Calculated properties

We ran r²SCAN+rVV10 on amorphous silicon yttrium boron oxynitride (Si0.68Y0.2B0.12O0.566N0.849) (remark: a learned potential made the glass) and found that its longitudinal sound speed cL is 7.27 km s⁻¹ and its S-wave velocity is 4.11 km s⁻¹.